DFT results

1. kotoite-type Ni3(BO3)2, (101) slab, on: cation: r2SCAN+U adsorption energy of H2O on a metal or metalloid ion -0.99 eV, adsorption energy of NH3 on a metal or metalloid ion -1.14 eV, adsorption energy of H2O on a metal or metalloid ion less that of NH3 0.15 eV